compound; symmetry; method; vibrational entropy at 298 K (HSE06) [J/(mol K)]; C_V (298 K, harmonic, HSE06) [J/(mol K)]; first phononic band gap edge ratio ω_top/ω_bottom from HSE06 (1 when there is no gap); highest zone-centre mode wavenumber from HSE06 neglecting LO/TO splitting [1/cm]; minimum phonon frequency ω_min from the HSE06 hybrid functional (negative if imaginary, otherwise 0) [1/cm]; lowest HSE06 optical phonon frequency at Γ (negative if imaginary) [1/cm]
Zn2TeS; P-4m2; harmonic phonons in HSE06 (as a correction to r²SCAN's); 142.8; 94.0; 1.15; 260; 0; 72